Compound & Symmetry & Method & Result \\
\hline
Ca2Ru5Ga9 & I4/mmm & r2SCAN & absorptive part of the interband relative permittivity at 3 eV 13; absorptive part of the interband relative permittivity at 5 eV 10 \\
orthorhombic ZnAuCaSr & Amm2 & r2SCAN & absorptive part of the interband relative permittivity at 3 eV 4.9; absorptive part of the interband relative permittivity at 5 eV 4.0 \\
cubic In$_3$RuSc & Pm$\bar{3}$m & r2SCAN & absorptive part of the interband relative permittivity at 3 eV 18; absorptive part of the interband relative permittivity at 5 eV 10 \\
tetragonal ordered Hf$_{0.5}$Zr$_{0.5}$AgGe$_2$ & P4mm & r2SCAN & absorptive part of the interband relative permittivity at 3 eV 15; absorptive part of the interband relative permittivity at 5 eV 11 \\
Ca3Ir4Al7 & C2/m & r2SCAN & absorptive part of the interband relative permittivity at 0.5 eV 77; absorptive part of the interband relative permittivity at 0.75 eV 55; absorptive part of the interband relative permittivity at 1 eV 42; absorptive part of the interband relative permittivity at 1.25 eV 28; absorptive part of the interband relative permittivity at 1.5 eV 24; absorptive part of the interband relative permittivity at 2 eV 17 \\
monoclinic Mo$_5$Zr & C2/m & r2SCAN & absorptive part of the interband relative permittivity at 0.5 eV 71; absorptive part of the interband relative permittivity at 0.75 eV 49; absorptive part of the interband relative permittivity at 1 eV 41; absorptive part of the interband relative permittivity at 1.25 eV 39; absorptive part of the interband relative permittivity at 1.5 eV 34; absorptive part of the interband relative permittivity at 2 eV 30 \\
YPt6Ge & P4/mmm & r2SCAN & absorptive part of the interband relative permittivity at 0.5 eV 21; absorptive part of the interband relative permittivity at 0.75 eV 25; absorptive part of the interband relative permittivity at 1 eV 29; absorptive part of the interband relative permittivity at 1.25 eV 31; absorptive part of the interband relative permittivity at 1.5 eV 36; absorptive part of the interband relative permittivity at 2 eV 27 \\
tetragonal Sn$_4$IrRh$_3$Ba$_2$ & P$\bar{4}$m2 & r2SCAN & absorptive part of the interband relative permittivity at 3 eV 7.2; absorptive part of the interband relative permittivity at 5 eV 6.4 \\
orthorhombic GaSc$_4$S$_2$ & Cmcm & r2SCAN & absorptive part of the interband relative permittivity at 0.5 eV 53; absorptive part of the interband relative permittivity at 0.75 eV 34; absorptive part of the interband relative permittivity at 1 eV 23; absorptive part of the interband relative permittivity at 1.25 eV 14; absorptive part of the interband relative permittivity at 1.5 eV 14; absorptive part of the interband relative permittivity at 2 eV 16 \\
orthorhombic Zr$_5$Y & Amm2 & r2SCAN & absorptive part of the interband relative permittivity at 3 eV 15; absorptive part of the interband relative permittivity at 5 eV 6.8 \\
MgPt6Al8 & R-3 & r2SCAN & absorptive part of the interband relative permittivity at 0.5 eV 31; absorptive part of the interband relative permittivity at 0.75 eV 14; absorptive part of the interband relative permittivity at 1 eV 11; absorptive part of the interband relative permittivity at 1.25 eV 14; absorptive part of the interband relative permittivity at 1.5 eV 14; absorptive part of the interband relative permittivity at 2 eV 9.4 \\
ScTiCoRu & P4mm & r2SCAN & absorptive part of the interband relative permittivity at 3 eV 25; absorptive part of the interband relative permittivity at 5 eV 12 \\
tetragonal Ga$_2$La$_4$N & I4/mmm & r2SCAN & absorptive part of the interband relative permittivity at 0.5 eV 15; absorptive part of the interband relative permittivity at 0.75 eV 35; absorptive part of the interband relative permittivity at 1 eV 31; absorptive part of the interband relative permittivity at 1.25 eV 26; absorptive part of the interband relative permittivity at 1.5 eV 25; absorptive part of the interband relative permittivity at 2 eV 15 \\
hexagonal PbCuLa & P6$_3$/mmc & r2SCAN & absorptive part of the interband relative permittivity at 0.5 eV 9.1; absorptive part of the interband relative permittivity at 0.75 eV 12; absorptive part of the interband relative permittivity at 1 eV 43; absorptive part of the interband relative permittivity at 1.25 eV 35; absorptive part of the interband relative permittivity at 1.5 eV 28; absorptive part of the interband relative permittivity at 2 eV 13 \\
tetragonal Rh$_6$MoSc & P4/mmm & r2SCAN & absorptive part of the interband relative permittivity at 3 eV 23; absorptive part of the interband relative permittivity at 5 eV 8.8 \\
hexagonal Cu$_2$Mg$_3$Y & P6$_3$/mmc & r2SCAN & absorptive part of the interband relative permittivity at 3 eV 7.8; absorptive part of the interband relative permittivity at 5 eV 4.6 \\
La8Zn2Ge & C2/m & r2SCAN & absorptive part of the interband relative permittivity at 3 eV 10; absorptive part of the interband relative permittivity at 5 eV 4.6 \\
orthorhombic PdBaSb$_2$ & Cmcm & r2SCAN+rVV10 & absorptive part of the interband relative permittivity at 3 eV 10; absorptive part of the interband relative permittivity at 5 eV 7.5 \\
rhombohedral Al$_7$Pd$_2$Y$_2$La & R$\bar{3}$m & r2SCAN & absorptive part of the interband relative permittivity at 0.5 eV 65; absorptive part of the interband relative permittivity at 0.75 eV 39; absorptive part of the interband relative permittivity at 1 eV 29; absorptive part of the interband relative permittivity at 1.25 eV 17; absorptive part of the interband relative permittivity at 1.5 eV 17; absorptive part of the interband relative permittivity at 2 eV 22 \\
CaGdNi2P2 & P63/mmc & r2SCAN & absorptive part of the interband relative permittivity at 0.5 eV 27; absorptive part of the interband relative permittivity at 0.75 eV 30; absorptive part of the interband relative permittivity at 1 eV 19; absorptive part of the interband relative permittivity at 1.25 eV 13; absorptive part of the interband relative permittivity at 1.5 eV 9.9; absorptive part of the interband relative permittivity at 2 eV 12 \\
Ba3Pd4Bi2 & C2/m & r2SCAN+rVV10 & absorptive part of the interband relative permittivity at 0.5 eV 11; absorptive part of the interband relative permittivity at 0.75 eV 17; absorptive part of the interband relative permittivity at 1 eV 20; absorptive part of the interband relative permittivity at 1.25 eV 19; absorptive part of the interband relative permittivity at 1.5 eV 15; absorptive part of the interband relative permittivity at 2 eV 12 \\
orthorhombic BiInCa & Pnma & r2SCAN+rVV10 & absorptive part of the interband relative permittivity at 3 eV 16; absorptive part of the interband relative permittivity at 5 eV 5.7 \\
cubic Cd$_2$PtNa & Fm$\bar{3}$m & r2SCAN & absorptive part of the interband relative permittivity at 0.5 eV 24; absorptive part of the interband relative permittivity at 0.75 eV 30; absorptive part of the interband relative permittivity at 1 eV 30; absorptive part of the interband relative permittivity at 1.25 eV 29; absorptive part of the interband relative permittivity at 1.5 eV 12; absorptive part of the interband relative permittivity at 2 eV 5.7 \\
cubic Al$_4$Fe$_7$Ge$_6$ & Im$\bar{3}$m & r2SCAN & absorptive part of the interband relative permittivity at 3 eV 16; absorptive part of the interband relative permittivity at 5 eV 16 \\
orthorhombic RhCaAs$_2$ & Pnma & r2SCAN & absorptive part of the interband relative permittivity at 3 eV 13; absorptive part of the interband relative permittivity at 5 eV 6.7 \\
orthorhombic Au$_4$Pd$_3$Sr$_2$ & Fmmm & r2SCAN & absorptive part of the interband relative permittivity at 0.5 eV 17; absorptive part of the interband relative permittivity at 0.75 eV 27; absorptive part of the interband relative permittivity at 1 eV 30; absorptive part of the interband relative permittivity at 1.25 eV 28; absorptive part of the interband relative permittivity at 1.5 eV 28; absorptive part of the interband relative permittivity at 2 eV 19 \\
Bi2AuO5 & P4/ncc & r2SCAN & absorptive part of the interband relative permittivity at 0.5 eV 9.0; absorptive part of the interband relative permittivity at 0.75 eV 6.8; absorptive part of the interband relative permittivity at 1 eV 5.4; absorptive part of the interband relative permittivity at 1.25 eV 3.2; absorptive part of the interband relative permittivity at 1.5 eV 4.8; absorptive part of the interband relative permittivity at 2 eV 2.8 \\
CuZn6Al2 & C2/m & r2SCAN & absorptive part of the interband relative permittivity at 3 eV 13; absorptive part of the interband relative permittivity at 5 eV 3.1 \\
tetragonal ZnMg$_2$SrGe & I4mm & r2SCAN & absorptive part of the interband relative permittivity at 0.5 eV 13; absorptive part of the interband relative permittivity at 0.75 eV 9.6; absorptive part of the interband relative permittivity at 1 eV 9.2; absorptive part of the interband relative permittivity at 1.25 eV 11; absorptive part of the interband relative permittivity at 1.5 eV 18; absorptive part of the interband relative permittivity at 2 eV 27 \\
Hf3PdPt2In2Al & Amm2 & r2SCAN & absorptive part of the interband relative permittivity at 0.5 eV 7.9; absorptive part of the interband relative permittivity at 0.75 eV 15; absorptive part of the interband relative permittivity at 1 eV 29; absorptive part of the interband relative permittivity at 1.25 eV 28; absorptive part of the interband relative permittivity at 1.5 eV 22; absorptive part of the interband relative permittivity at 2 eV 27 \\
monoclinic Mo$_6$WTa$_2$ & C2/m & r2SCAN & absorptive part of the interband relative permittivity at 0.5 eV 49; absorptive part of the interband relative permittivity at 0.75 eV 31; absorptive part of the interband relative permittivity at 1 eV 37; absorptive part of the interband relative permittivity at 1.25 eV 35; absorptive part of the interband relative permittivity at 1.5 eV 33; absorptive part of the interband relative permittivity at 2 eV 28 \\
monoclinic Zn$_2$Ag & Cm & r2SCAN & absorptive part of the interband relative permittivity at 0.5 eV 77; absorptive part of the interband relative permittivity at 0.75 eV 37; absorptive part of the interband relative permittivity at 1 eV 19; absorptive part of the interband relative permittivity at 1.25 eV 12; absorptive part of the interband relative permittivity at 1.5 eV 9.2; absorptive part of the interband relative permittivity at 2 eV 18 \\